BaCO3 (space group R32) was studied in vdW-DF-cx, where its volume of the conventional unit cell (hexagonal axes, Z = 3) equals 253.0 Å³.
Within r2SCAN meta-GGA, orthorhombic W₅Ta₆Ti (space group Amm2) is found to have a unit-cell volume (Z = 2) of 405.6 Å³.
rhombohedral Ge₂Sc₄Se₃Te₅ (space group R3m) was studied in rev-vdW-DF2, where its unit-cell volume (hexagonal axes) equals 1182 Å³, its number of formula units Z equals 3 and its volume per atom equals 28.14 Å³.
tetragonal Sn₃Mn₂Ba₂Sb₂ (space group P4mm) was studied in r2SCAN meta-GGA, where its conventional cell volume (Z = 1) equals 276.9 Å³ and its volume per atom equals 30.77 Å³.